## Sn2CSe6 [#21]
PET-OMAD-S (machine-learned potential) results
unit cell volume: 592.9 Å³
number of atoms in the cell: 18

## TaV2W3 [#65]
GGA-PBEsol results
unit cell volume (Z = 2): 182.1 Å³
volume per atom: 15.18 Å³

## Cu2FeS3 [#44]
r²SCAN results
unit cell volume: 213.5 Å³
number of atoms in the cell: 12

## CdI2-type manganese iodide
rVV10 results
unit cell volume (Z = 1): 100.8 Å³

## CaBiBS4 [#12]
r²SCAN results
unit cell volume: 673.1 Å³
number of atoms in the cell: 28

## Mg2InN [#166]
PET-OMat-S (machine-learned potential) results
unit cell volume (hexagonal axes, Z = 3): 207.6 Å³

## CsRbTlInO4 [#10]
GGA-PBEsol results
unit cell volume (Z = 1): 133.1 Å³

## Nb3Ru2Mo2 [#166]
r2SCAN+SOC results
unit cell volume (hexagonal axes): 334.2 Å³
number of atoms in the cell: 21

## ZrTiN2 [#166]
r2SCAN+rVV10 results
unit cell volume (hexagonal axes): 128.6 Å³
number of formula units Z: 3

## BaZn4O5 [#38]
r²SCAN results
unit cell volume (20 atoms): 262.8 Å³

## Sb4P3Cl3 [#8]
GGA-PBE results
unit cell volume (Z = 2): 593.6 Å³

## SrCaAg3In [#8]
HSE12s results
unit cell volume: 316.6 Å³
number of atoms in the cell: 12